{"compound": "ZnCu3S4", "space_group": "P-43m", "method": "r²SCAN with the coupling to phonons", "electronic specific heat coefficient γ calculated with r2SCAN [mJ/(mol K²)]": 23.27}
{"compound": "SnHf2Sc", "space_group": "Cmcm", "method": "r²SCAN with the coupling to phonons", "electronic specific heat coefficient γ calculated with r2SCAN [mJ/(mol K²)]": 8.09}
{"compound": "L12 AlZr3", "method": "r²SCAN with the coupling to phonons", "electronic specific heat coefficient γ calculated with r2SCAN [mJ/(mol K²)]": 9.07}
{"compound": "Zn3RuHo2", "space_group": "R-3m", "method": "r²SCAN with the coupling to phonons", "electronic specific heat coefficient γ calculated with r2SCAN [mJ/(mol K²)]": 9.88}